Computed values

Zr3GeO8 (I-42m, no. 121) | PBEsol | unit-cell volume (Z = 2): 260.6 Å³